Computed values

- Hf4CN3 (Cmmm), Zr incorporated on the Hf sublattice (next to 2 C and 4 N), 25% Zr doping: r²SCAN (remark: doubtful) relative change in volume per atom 1.295 %